Zr5Ir2Bi2 in Cmce by DFT-r2SCAN -> wavelength at the reflectance minimum 540 nm, reflectance R(λ_dip) 45 %